formula & symmetry & theory & result \\
\hline
SnKRbSe$_{2}$S & #2 & r²SCAN+rVV10 & energy offset between the first and second valence bands 0.01 eV \\
C$_{10}$H$_{17}$O$_{2}$PS & #5 & r²SCAN+rVV10 & E_above_hull 137 meV per atom; atomisation energy per atom 4.41 eV per atom; theoretical density 1.39 g/cm3 \\